First-principles data

Compound, Space group, Functional, Result
cubic Ru, "Fm-3m, no. 225", r2SCAN, unit cell volume 54.24 Å³; number of atoms in the cell 4; volume per atom 13.56 Å³
tetragonal InMnCu2S4, "I-42m, no. 121", r2SCAN, unit cell volume 321.6 Å³; number of atoms in the cell 16
tetragonal KO2, "I4/mmm, no. 139", HSE06, unit cell volume (6 atoms) 109.1 Å³
tetragonal Co3Ce2P2N2, "P4/nmm, no. 129", r²SCAN+rVV10, unit cell volume 478.4 Å³; number of atoms in the cell 36